formula & symmetry & method & result \\
\hline
In2GaBi3 & Imm2 & GGA-PBEsol & unit cell volume 429.2 Å³; number of atoms in the cell 12 \\
rutile GeO2 & P42/mnm & SevenNet-l3i5 (machine-learned potential) & conventional cell volume (Z = 2) 58.38 Å³; volume per atom 9.730 Å³ \\
tetragonal MgFeP & #129 & r²SCAN+rVV10 & cell volume (6 atoms) 87.96 Å³; volume per atom 14.66 Å³ \\
SrCdPF & P4/nmm & GGA-PBE & cell volume V (8 atoms) 165.5 Å³ \\